DFT results

Q: What does v2-sregTM give for Sc2MnCuGa4 (Amm2) (remark: other calculations of this phase find no net moment)?
A: The total spin moment per formula unit is 2.58 μB.

Task: estimate the DFT (PBEsol) result for LiSi2BO6 (#1).
Answer: magnetic moment 0.00 μB/formula unit

Q: What does DFT (PBE) give for AlCo8Mo3 (#160) (remark: another spin order may be lower)?
A: The total magnetic moment is 5.35 μB per formula unit.

Task: estimate the HSEsol result for Ti7HfBa16Se32 (#8).
Answer: magnetic moment per formula unit 0.00 μB

Task: estimate the vdW-DF3-opt2 result for RhRbP (#129).
Answer: total spin moment 0.00 μB/formula unit

Q: What does r2SCAN+U give for Fe3CuO6 (#146)?
A: The net moment is 3.0 μB/formula unit.

Task: estimate the DFT (r2SCAN) result for GaFe8Ta3 (#156).
Answer: total magnetic moment 15.76 μB per formula unit

Q: What does DFT (r2SCAN) give for Ag2FeMg (#225)?
A: The total magnetic moment is 0.00 μB per formula unit.

Task: estimate the r2SCAN+U+rVV10 result for RbMnO4H4 (#2).
Answer: total spin moment per formula unit 0.00 μB

Q: What does DFT (r2SCAN) give for GaAlMn6N2 (#225) (remark: another spin order may be lower)?
A: The total magnetic moment per formula unit is 18.96 μB.

Task: estimate the DFT (LDA) result for FeCo (#141) (remark: another spin order may be lower).
Answer: net moment per formula unit 3.68 μB

Task: estimate the DFT (r2SCAN) result for VTaRbO5F (#9).
Answer: net magnetic moment 0.00 μB per formula unit